First-principles data

[DFT (PBEsol)] ordered In0.2Al0.8As0.2Sb0.8 [Imm2] (remark: doubtful): conduction-band effective mass = 0.07 m_e
[DFT (PBEsol)] ZnSrC2N4 [Cmcm]: conduction-band effective mass = 1.10 m_e
[DFT (PBEsol)] CrSbSe [P213]: conduction-band effective mass = 0.44 m_e
[DFT (PBEsol)] Li2CdSTe [P3m1], +4.5% biaxial strain in the (0001) plane: conduction-band effective mass = 0.14 m_e
[DFT (r2SCAN)] TlCdN3O6 [R3]: conduction-band effective mass = 3.30 m_e
[r²SCAN+rVV10] YbBrCl2 [C2/m]: conduction-band effective mass = 16.00 m_e
[PBEsol+U] MnRb2Cl5Br [I4mm]: conduction-band effective mass = 0.70 m_e
[DFT (r2SCAN)] SiGeC2 [P3m1], at 4 GPa: conduction-band effective mass = 0.38 m_e
[r²SCAN+rVV10] cesium tin phosphide Cs2SnP2 [Ibam]: conduction-band effective mass = 1.00 m_e
[r²SCAN+rVV10] RbKSnBr4 [I4mm]: conduction-band effective mass = 0.27 m_e
[r²SCAN+rVV10] C12H22Br2MgN10O6 [P-1]: conduction-band effective mass = 12.00 m_e
[MN15-L] TeF6 [Im-3m], external pressure of 6 GPa: conduction-band effective mass = 0.62 m_e
[TASK] sodium silver fluoride NaAgF2 [P63/mmc]: conduction-band effective mass = 0.72 m_e
[PBEsol+D3] PbLiNaGeBr6 [R3] (remark: doubtful): conduction-band effective mass = 0.84 m_e
[DFT (r2SCAN)] NaBiWO8S [I-4]: conduction-band effective mass = 1.60 m_e
[r²SCAN+rVV10] SnCdSbP [Cc]: conduction-band effective mass = 0.04 m_e